DFT results

At the r2SCAN meta-GGA level, Y₂CuZn₂ in C2/m, monoclinic shows a Bader volume averaged over Y sites of 17.7 Å³, a Bader volume averaged over Cu sites of 20.0 Å³ and a Bader volume averaged over Zn sites of 23.6 Å³.
At the r2SCAN+rVV10 level, C₁₅H₉Br₂NO₃ in P1̄, triclinic shows a Bader volume averaged over C sites of 10.2 Å³, a Bader volume averaged over H sites of 6.5 Å³, a Bader volume averaged over O sites of 15.4 Å³, a Bader volume averaged over N sites of 7.3 Å³ and a Bader volume averaged over Br sites of 37.0 Å³.
According to r2SCAN+rVV10, NaTlCl₂ in R3̄m, rhombohedral has a Bader volume averaged over Na sites of 9.3 Å³, a Bader volume averaged over Tl sites of 30.4 Å³ and a Bader volume averaged over Cl sites of 32.9 Å³.
At the r2SCAN meta-GGA level, Y₂ScRh₅Si₂ in P4/mbm, tetragonal shows a Bader volume averaged over Y sites of 14.0 Å³, a Bader volume averaged over Sc sites of 10.9 Å³, a Bader volume averaged over Rh sites of 21.3 Å³ and a Bader volume averaged over Si sites of 11.0 Å³.
At the r2SCAN meta-GGA level, Ni₅Zn₂Sn in I4/mmm, tetragonal shows a Bader volume averaged over Ni sites of 11.9 Å³, a Bader volume averaged over Zn sites of 11.1 Å³ and a Bader volume averaged over Sn sites of 15.0 Å³.
At the r2SCAN+rVV10 level, C15H11I2MnN3 in C2/c shows a Bader volume averaged over Mn sites of 13.2 Å³, a Bader volume averaged over C sites of 10.3 Å³, a Bader volume averaged over N sites of 13.6 Å³, a Bader volume averaged over H sites of 6.4 Å³ and a Bader volume averaged over I sites of 53.5 Å³.
At the r2SCAN meta-GGA level, Sc₃Au₄Al₂ in C2/m, monoclinic shows a Bader volume averaged over Sc sites of 11.3 Å³, a Bader volume averaged over Au sites of 28.8 Å³ and a Bader volume averaged over Al sites of 8.9 Å³.
According to r2SCAN meta-GGA, HfMnAu₄ in P4/mmm, tetragonal has a Bader volume averaged over Hf sites of 12.7 Å³, a Bader volume averaged over Mn sites of 11.3 Å³ and a Bader volume averaged over Au sites of 20.5 Å³.
At the r2SCAN meta-GGA level, FeIr₃ in Cmmm, orthorhombic shows a Bader volume averaged over Fe sites of 9.5 Å³ and a Bader volume averaged over Ir sites of 15.3 Å³.
At the r2SCAN meta-GGA level, NdGeBO₅ in P2₁/c, monoclinic shows a Bader volume averaged over Nd sites of 16.2 Å³, a Bader volume averaged over Ge sites of 7.3 Å³, a Bader volume averaged over B sites of 1.2 Å³ and a Bader volume averaged over O sites of 14.1 Å³.
At the r2SCAN meta-GGA level, Y3Cu8Zn3 in Immm shows a Bader volume averaged over Y sites of 15.3 Å³, a Bader volume averaged over Cu sites of 16.4 Å³ and a Bader volume averaged over Zn sites of 15.6 Å³.
At the r2SCAN+rVV10 level, CsCrGeTe₃ in P2₁/m, monoclinic shows a Bader volume averaged over Cs sites of 38.4 Å³, a Bader volume averaged over Cr sites of 12.4 Å³, a Bader volume averaged over Ge sites of 20.9 Å³ and a Bader volume averaged over Te sites of 41.1 Å³.
According to r2SCAN+U, SrMnO(BO3) in Pnma has a Bader volume averaged over Sr sites of 16.9 Å³, a Bader volume averaged over Mn sites of 8.2 Å³, a Bader volume averaged over B sites of 1.6 Å³ and a Bader volume averaged over O sites of 14.0 Å³.
At the r2SCAN meta-GGA level, Ni₂Se₃ in R3̄c, rhombohedral shows a Bader volume averaged over Ni sites of 10.8 Å³ and a Bader volume averaged over Se sites of 21.7 Å³.
At the r2SCAN+U level, AgBiCuO₄ in Imma, orthorhombic shows a Bader volume averaged over Ag sites of 18.9 Å³, a Bader volume averaged over Bi sites of 13.4 Å³, a Bader volume averaged over Cu sites of 10.6 Å³ and a Bader volume averaged over O sites of 13.2 Å³.
According to r2SCAN meta-GGA, Ca₄PdAgAu₂ in R3̄m, rhombohedral has a Bader volume averaged over Ca sites of 14.0 Å³, a Bader volume averaged over Pd sites of 31.3 Å³, a Bader volume averaged over Ag sites of 30.3 Å³ and a Bader volume averaged over Au sites of 34.4 Å³.
At the r2SCAN meta-GGA level, ScMnRuAl in F-43m shows a Bader volume averaged over Sc sites of 10.0 Å³, a Bader volume averaged over Mn sites of 15.8 Å³, a Bader volume averaged over Ru sites of 25.3 Å³ and a Bader volume averaged over Al sites of 10.1 Å³.
At the r2SCAN meta-GGA level, Sc₂Pt₃Al₅ in Cmc2₁, orthorhombic shows a Bader volume averaged over Sc sites of 11.2 Å³, a Bader volume averaged over Pt sites of 34.6 Å³ and a Bader volume averaged over Al sites of 8.5 Å³.
At the r2SCAN meta-GGA level, Zr₂TaAu in Pmmm, orthorhombic shows a Bader volume averaged over Zr sites of 15.7 Å³, a Bader volume averaged over Ta sites of 23.6 Å³ and a Bader volume averaged over Au sites of 25.3 Å³.
At the r2SCAN+rVV10 level, C14H18O10S2 in P-1 shows a Bader volume averaged over C sites of 8.7 Å³, a Bader volume averaged over H sites of 4.9 Å³, a Bader volume averaged over O sites of 17.2 Å³ and a Bader volume averaged over S sites of 15.9 Å³.
According to r2SCAN+rVV10, C₁₄H₂₆AuF₆N₁₀Ni₂O₄P in P1̄, triclinic has a Bader volume averaged over H sites of 5.3 Å³ and a Bader volume averaged over F sites of 14.3 Å³.
According to r2SCAN+rVV10, Pd₂Te₃ in R3̄c, rhombohedral has a Bader volume averaged over Pd sites of 18.4 Å³ and a Bader volume averaged over Te sites of 28.6 Å³.
At the r2SCAN meta-GGA level, Mg2Co3MnS8 in R-3m shows a Bader volume averaged over Mg sites of 6.3 Å³, a Bader volume averaged over Co sites of 9.5 Å³, a Bader volume averaged over Mn sites of 10.0 Å³ and a Bader volume averaged over S sites of 23.8 Å³.
At the r2SCAN+rVV10 level, Y₂N in R3̄m, rhombohedral shows a Bader volume averaged over Y sites of 20.7 Å³ and a Bader volume averaged over N sites of 16.8 Å³.